* InMgPt in I4mm: DFT-r2SCAN unit cell volume (Z = 2) 107.4 Å³
* Co₂Fe₇Ge₂Mn₅ in Pm: DFT-PBEsol unit-cell volume 181.5 Å³, number of formula units Z 1
* ZnIn₂Se₄ (zinc indium selenide) in Pmm2: DFT-r2SCAN unit-cell volume (7 atoms) 195.7 Å³
* 2H-SSeW: PBE+D3(BJ) cell volume 111.2 Å³, number of atoms in the cell 6